Simulation summary

monoclinic Pt₂IrCo₃Ti₂ (C2/m) / PBEsol+DMFT / calculated band gap Eg 0.00 eV
monoclinic V₂FeCuO₇ (C2) / r²SCAN+U / incompressibility 113 GPa
orthorhombic PdRb₂IBr₃ (Amm2) / r²SCAN+rVV10 / average net Bader charge per Rb atom 0.84 e / average net Bader charge per Pd atom 0.37 e / average net Bader charge per I atom -0.40 e / average net Bader charge per Br atom -0.55 e
cubic Zn₂ScHf (Fm-3m) / DFT-r2SCAN / lowest zone-centre optic mode frequency (negative when imaginary) 144.5 cm⁻¹ / λ 0.279 / electronic MFP λe (T = 300 K) 4.598 nm
monoclinic PdAgF₄ (C2/m) / DFT-r2SCAN / C46 0.3 GPa
tetragonal HgLiPO₄ (P-42₁m), for T = 600 K / r²SCAN+rVV10 / median velocity of phonons carrying heat along the best-conducting direction 2.0 km s⁻¹ / κ-weighted median phonon lifetime for transport along the most conductive direction 3.1 ps
orthorhombic AlAgCsF₆ (Pnma) / DFT-r2SCAN / EFG tensor eigenvalue Vzz for Cs -4.06 ×10²¹ V/m² / Cs quadrupolar asymmetry parameter ηQ 0.03 / Cs NQCC (absolute value) 0.337 MHz / maximum cesium nuclear quadrupole resonance (NQR) frequency 0.072 MHz / EFG tensor eigenvalue Vzz for Ag 24.8 ×10²¹ V/m² / Ag quadrupolar asymmetry parameter ηQ 0.07
monoclinic CdSe₂O₅ (C2/c) / r²SCAN shifted to the HSE06 gap / long-wavelength refractive index 1.91 / ε∞ 3.65 / refractive index at 589 nm 1.95 / long-wavelength birefringence 0.224 / optical anisotropy Δn (589 nm) 0.254 / V-number 28
tetragonal Tl₃Na (I4/mmm) / DFT-r2SCAN / calculated band gap Eg 0.00 eV
monoclinic HfPuF₇ (P2₁) / r²SCAN+U / energy above hull (E_hull) 43 meV/atom / crystallographic density Dx 6.11 g/cm³
monoclinic V₄CuO₁₀ (C2/m) / DFT-r2SCAN / volume per atom 12.0 Å³/atom
monoclinic ScPdLaSe₃ (P2₁/m) / DFT-r2SCAN / C11 96.7 GPa / C12 42.4 GPa / C13 63.0 GPa / C22 141 GPa / C23 57.1 GPa / C33 80.5 GPa
triclinic K₂U₃O₂₀I₄ (P-1), (011) facet / DFT-r2SCAN / surface ionization potential 5.60 eV
orthorhombic Au₂RbCsO₂ (Amm2) / r²SCAN+rVV10 / electron effective mass me* along the a direction 0.65 m₀ / electron m* (∥ b) 0.71 m₀ / effective electron mass in the c direction 2.0 m₀
trigonal Au₂Ag (P-3m1) / DFT-r2SCAN / unscreened intraband plasma energy 8.57 eV / lowest principal unscreened plasma frequency 8.37 eV / −ε1/ε2 at 633 nm 4.5 / solar energy absorption of an opaque layer 17 % / daylight transmission at 10 nm thickness 53 % / spectral extent of optical hyperbolicity 0.00 eV
orthorhombic Al₄HfSc₃ (Pmma) / DFT-r2SCAN / net magnetization 0.00 μ_B/atom
monoclinic Co₂RbF₆ (C2/m) / r²SCAN+U / net magnetization 0.00 μ_B/atom
rhombohedral MoHf₃N₃ (R3m) / PET-MAD-S 1.6 (machine-learned potential) / lowest zone-centre optic mode frequency (negative when imaginary) 64.66 cm⁻¹
hexagonal Al₂Sc (P6₃/mmc) / DFT-r2SCAN / interband contribution to ε2 at 3 eV 19 / interband contribution to ε2 at 5 eV 9.6
hexagonal GePBr (P6₃mc), at a pressure of 1 GPa / PBEsol+D3(BJ) / volume per atom 20.8 Å³/atom
hexagonal SnZnCa (P6₃mc), (10-10) facet, 8.0 Å thick film / DFT-PBEsol / D(E) averaged from about 0.2 eV below to about 0.2 eV above EF 0.642 states/eV per atom
orthorhombic Ag₅IrCa₆ (Cmmm) / DFT-r2SCAN / CIELAB lightness 82 / color coordinate a* 0.00 / b* 5 / chroma in the CIE L*a*b* colour space 5
orthorhombic GaInTe₂ (I222), at a pressure of 1 GPa / DFT-PBEsol / calculated band gap Eg 0.00 eV
Ba2FeZnN (P4/mmm) / DFT-r2SCAN (remark: not the ground state; doubtful) / D(E) averaged from about 0.2 eV below to about 0.2 eV above EF 0.680 states/eV per atom / G_Hill 30.04 GPa / modulus of elasticity (Hill average) 76.82 GPa / elastic stiffness constant C11 101.4 GPa / elastic stiffness constant C12 17.16 GPa / elastic stiffness constant C13 21.05 GPa